Simulation summary

- triclinic Mg14Rh6IrCu21 (P-1, no. 2): r²SCAN modulus of rigidity (G) 48 GPa, Young's modulus 127 GPa